First-principles data

r²SCAN+rVV10 predicts that CsInPo₂ in I4/mcm, no. 140 has an energy above hull of 0.0 meV/atom, a cohesive energy of 2.83 eV/atom, a density of 6.73 g/cm³ and a formation energy with spin-orbit coupling of -0.684 eV/atom.
r2SCAN meta-GGA gives RhNb3(PO4)6 in R3 an energy above hull of 0.0 meV/atom, a cohesive energy of 5.78 eV/atom and a density of 3.34 g/cm³.